Computed values

| Crystal | Space group | Method | Result |
|---|---|---|---|
| PdGeS3 | Cmc21 | r2SCAN + spin-orbit coupling | spin-orbit-induced spin splitting in the valence band 0.00 meV; conduction band spin-splitting energy 42 meV |
| Ca5O15Ta4 | #164 | r2SCAN + spin-orbit coupling | spin-orbit-induced spin splitting in the valence band 0.00 meV; valence-band spin-splitting coefficient α 0.00 eV Å; CB split-off energy 0.35 eV; conduction band spin-splitting energy 0.00 meV; conduction band spin splitting parameter αc 0.00 eV Å |